DFT results

crystal & symmetry & method & result \\
\hline
Ta$_2$VAu$_2$ & No. 139 & r2SCAN & Bader volume averaged over Ta sites 16.3 Å³; Bader volume averaged over V sites 12.0 Å³; Bader volume averaged over Au sites 19.4 Å³ \\
Cs$_3$CuF$_7$ & No. 127 & r2SCAN & Bader volume averaged over Cs sites 33.7 Å³; Bader volume averaged over Cu sites 6.4 Å³; Bader volume averaged over F sites 15.1 Å³ \\
LuIrSi & No. 62 & r2SCAN & Bader volume averaged over Lu sites 13.5 Å³; Bader volume averaged over Ir sites 23.4 Å³; Bader volume averaged over Si sites 14.1 Å³ \\
Sc$_3$Pd$_{12}$Sb & No. 123 & r2SCAN & Bader volume averaged over Sc sites 9.9 Å³; Bader volume averaged over Pd sites 17.2 Å³; Bader volume averaged over Sb sites 16.8 Å³ \\
FePt$_2$ & No. 71 & r2SCAN & Bader volume averaged over Fe sites 9.8 Å³; Bader volume averaged over Pt sites 16.8 Å³ \\
SrMg$_2$Ir$_2$B & No. 123 & r2SCAN & Bader volume averaged over Sr sites 20.8 Å³; Bader volume averaged over Mg sites 8.9 Å³; Bader volume averaged over Ir sites 27.8 Å³; Bader volume averaged over B sites 9.2 Å³ \\
BaRh$_2$Si & No. 59 & r2SCAN & Bader volume averaged over Ba sites 26.8 Å³; Bader volume averaged over Rh sites 21.2 Å³; Bader volume averaged over Si sites 14.8 Å³ \\
Tb$_2$Fe$_{12}$P$_7$ & No. 6 & r2SCAN & Bader volume averaged over Tb sites 14.8 Å³; Bader volume averaged over Fe sites 10.8 Å³; Bader volume averaged over P sites 15.9 Å³ \\